monoclinic Cu2Se3SiTeZn (space group Cm) / r2SCAN with spin-orbit coupling / CBM spin splitting (r2SCAN) 4 meV / linear-in-k spin-splitting parameter of the conduction band edge from r²SCAN 0.39 eV Å / Rashba contribution to the spin texture at the conduction band edge (r2SCAN) 89 % / uniaxial spin fraction at the CB edge (r2SCAN) 78 % / overall proportion of CBM spin polarization along one axis from r2SCAN 78 % / valley splitting energy at the top of the valence band with the r2SCAN meta-GGA 0.000 meV